DFT results

Calculations on Lu4Nb3SbO16 (C2, #5) with DFT (r2SCAN) yield an enthalpy of formation of -3.21 eV/atom.

Calculations on BaRh2SnAs (I4mm) with DFT (r2SCAN) yield an enthalpy of formation of -0.81 eV/atom.